Simulation summary

Within r2SCAN+D3(BJ), In2Ga2Se3Te (Pm) is found to have a unit cell volume of 228.4 Å³ and a number of formula units Z of 1.

Gd3MgO (Pm-3m, no. 221) was studied in DFT (r2SCAN), where its unit-cell volume equals 116.9 Å³ and its number of atoms in the cell equals 5.

melilite-type Ca2ZnSi2O7 was studied in DFT (r2SCAN), where its unit-cell volume (Z = 2) equals 304.3 Å³.

Within MACE-MPA-0 (machine-learned potential), Rb2KAg3Sb2 (R-3m, no. 166) is found to have a cell volume V (hexagonal axes, 24 atoms) of 833.4 Å³.

Within DFT (r2SCAN), LaBCO (Ba2LaCu3O7) (Pmmm, no. 47) is found to have a unit cell volume of 179.2 Å³ and a number of formula units Z of 1.

Eu2STe (R-3m) was studied in PET-OMat-S (machine-learned potential), where its conventional cell volume (hexagonal axes, 12 atoms) equals 358.7 Å³.

CaZn2 (Fd-3m, no. 227) was studied in hybrid DFT (HSE06), where its cell volume V equals 497.7 Å³, its number of atoms in the cell equals 24 and its volume per atom equals 20.74 Å³.

Be3ZnSeTe3 (R3m) was studied in r2SCAN+rVV10, where its unit cell volume (hexagonal axes, Z = 3) equals 539.3 Å³.

Within r2SCAN+U, Ni2Mn3O8 (P-1, no. 2) is found to have a conventional cell volume of 125.7 Å³ and a number of atoms in the cell of 13.

BaSr5SPo3Te2 (Cm, no. 8) was studied in DFT (r2SCAN), where its unit cell volume (24 atoms) equals 914.6 Å³.

VSnSe4 (P2/m) was studied in PBE+D3(BJ), where its volume of the unit cell equals 134.3 Å³, its number of formula units Z equals 1 and its volume per atom equals 22.38 Å³.

Within PET-OMat-S (machine-learned potential), Nb3W2 (I4/mmm) is found to have a volume of the conventional unit cell of 173.4 Å³, a number of formula units Z of 2 and a volume per atom of 17.34 Å³.

Within SevenNet-0 (machine-learned potential), LiK2AlCl6 (Fm-3m, no. 225) is found to have a unit cell volume (Z = 4) of 968.2 Å³ and a volume per atom of 24.21 Å³.

lanthanum gallium oxide (LaGaO3) (Imma, no. 74) was studied in PBE+D3, where its cell volume V equals 242.4 Å³ and its number of formula units Z equals 4.

SrInGeH (P3m1, no. 156) was studied in DFT (LDA), where its unit cell volume (Z = 1) equals 82.24 Å³ and its volume per atom equals 20.56 Å³.

Within DFT (r2SCAN), K2PbCr2O8 (R-3m, no. 166) is found to have a cell volume V (hexagonal axes, 39 atoms) of 586.2 Å³.

Ge2SnTiO6 (P4/mmm, no. 123) was studied in DFT-PBE, where its unit cell volume equals 124.6 Å³, its number of formula units Z equals 1 and its volume per atom equals 12.46 Å³.

Ag2MgGeS4 (Pc, no. 7) was studied in DFT (r2SCAN), where its conventional cell volume equals 358.7 Å³ and its number of formula units Z equals 2.

Within SevenNet-l3i5 (machine-learned potential), B1 scandium(III) nitride is found to have a volume of the conventional unit cell (8 atoms) of 91.78 Å³.

Pd7SbP2 (I4/mmm, no. 139) was studied in DFT (r2SCAN), where its unit cell volume (20 atoms) equals 313.2 Å³.

MgCdHfGeO6 (R3, no. 146) was studied in PET-OMat-S (machine-learned potential), where its cell volume (hexagonal axes, Z = 3) equals 342.1 Å³.

palladium monoselenide (PdSe) (P6_3/mmc, no. 194) was studied in hybrid DFT (HSE06), where its conventional cell volume (4 atoms) equals 72.36 Å³.

Within SCAN, Cu2ZnSnS4 (I-4) is found to have a unit-cell volume (16 atoms) of 315.0 Å³.

Within DFT (r2SCAN), Sc2Mn2Ge2C (C2/m, no. 12) is found to have a unit cell volume (14 atoms) of 213.9 Å³.